First-principles data

Calculations on Ir3W in Pm-3m with DFT-PBE yield a cell volume (4 atoms) of 59.04 Å³. With DFT (LDA), we obtain for Sc2AlN3 in I4/mmm a volume of the unit cell of 121.6 Å³ and a number of formula units Z of 2. Calculations on body-centered cubic Ta with DFT-PBEsol yield a unit cell volume of 35.36 Å³, a number of atoms in the cell of 2 and a volume per atom of 17.68 Å³. With DFT-r2SCAN, we obtain for Pb3Sr3KCl13 in R3 a unit cell volume (hexagonal axes, Z = 3) of 1828 Å³. Calculations on La3Co2Ga2 in Pbcm with DFT-PBE yield a unit cell volume (Z = 4) of 625.8 Å³. Calculations on Sn2Tl2Te3 in R-3m with vdW-DF-cx yield a unit cell volume (hexagonal axes, 21 atoms) of 682.5 Å³. With PET-OMat-S (machine-learned potential), we obtain for 6H-ZnS in P63mc a unit cell volume of 242.5 Å³, a number of formula units Z of 6 and a volume per atom of 20.21 Å³. With DFT-HSE06, we obtain for SnInBr3 in C2/m a unit cell volume (20 atoms) of 766.0 Å³ and a volume per atom of 38.30 Å³. With DFT-PBEsol, we obtain for Ti2PbBaO6 in I4mm a unit cell volume of 253.8 Å³, a number of formula units Z of 2 and a volume per atom of 12.69 Å³. With rev-vdW-DF2, we obtain for Ge2Sb2S5 in P-3m1 a unit cell volume of 201.1 Å³ and a number of atoms in the cell of 9. Calculations on Cu2Bi2O7 in C2/m with DFT-r2SCAN yield a cell volume (Z = 2) of 321.6 Å³. With DFT-r2SCAN, we obtain for GaZnNi4Hf2 in P-3m1 a conventional cell volume of 112.6 Å³ and a number of atoms in the cell of 8. Calculations on sphalerite-type CuF with OFR2 yield a volume of the conventional unit cell of 107.2 Å³ and a number of formula units Z of 4. With DFT-r2SCAN, we obtain for VBa15Ge16Si16 in P1 a volume of the conventional unit cell of 1260 Å³ and a number of atoms in the cell of 48. Calculations on Pb3SiC in Cm with SevenNet-l3i5 (machine-learned potential) (remark: doubtful: it relaxed to a cell whose proportions differ from the given one's by over 8%) yield a unit cell volume of 564.1 Å³ and a number of atoms in the cell of 20. Calculations on In4AsSb3 in I-42m with DFT-HSE06 yield a conventional cell volume of 532.0 Å³, a number of formula units Z of 2 and a volume per atom of 33.25 Å³. With PET-OMAD-S (machine-learned potential), we obtain for WNbSiC3 in Cm a unit cell volume of 148.0 Å³ and a number of atoms in the cell of 12. With DFT-r2SCAN, we obtain for Ca2SrF6 in I4/mmm a volume of the unit cell (Z = 2) of 257.8 Å³. Calculations on WUN4 in P4/mmm with DFT-HSE06 yield a volume of the conventional unit cell (Z = 1) of 64.12 Å³. With DFT-PBEsol, we obtain for ZrPtGe in F-43m a cell volume V (Z = 4) of 230.3 Å³. Calculations on Au8Pt2NbTa in C2/m with r2SCAN+SOC yield a volume of the conventional unit cell of 407.0 Å³, a number of formula units Z of 2 and a volume per atom of 16.96 Å³. With GFN1-xTB (tight binding), we obtain for GaIn3N4 in P3m1 a volume of the conventional unit cell of 129.0 Å³, a number of formula units Z of 1 and a volume per atom of 16.13 Å³. With DFT-r2SCAN, we obtain for AlAuCs2F6 in I4/mmm a unit cell volume of 358.8 Å³, a number of formula units Z of 2 and a volume per atom of 17.94 Å³. With r2SCAN+rVV10, we obtain for Ag4ZrAs3 in Pm a cell volume V of 1494 Å³, a number of formula units Z of 10 and a volume per atom of 18.68 Å³. Calculations on SiHBr3 in P63 with r2SCAN+D3(BJ) yield a cell volume V of 297.9 Å³ and a number of formula units Z of 2. With DFT-r2SCAN, we obtain for KHgInBr6 in P312 a volume of the conventional unit cell (9 atoms) of 315.5 Å³. Calculations on Al6ZnCu6 in Immm with DFT-r2SCAN yield a unit cell volume of 357.8 Å³, a number of atoms in the cell of 26 and a volume per atom of 13.76 Å³. With DFT-PBEsol, we obtain for MnHfO4 in P21/c a cell volume V of 128.0 Å³ and a number of atoms in the cell of 12. Calculations on CaBaLi2As2 in P-3m1 with DFT-PBEsol yield a volume of the conventional unit cell of 137.4 Å³ and a number of formula units Z of 1. With DFT-PBEsol, we obtain for GaZn2Sr in R-3m a unit cell volume (hexagonal axes, Z = 3) of 264.9 Å³. With MACE-MPA-0+D3(BJ) (machine-learned potential), we obtain for LiCaHSnO4 in P21 a unit-cell volume of 201.1 Å³ and a number of atoms in the cell of 16. With DFT-r2SCAN, we obtain for Be4Mn4Nb3Sc in Pmm2 a conventional cell volume of 159.7 Å³, a number of atoms in the cell of 12 and a volume per atom of 13.31 Å³.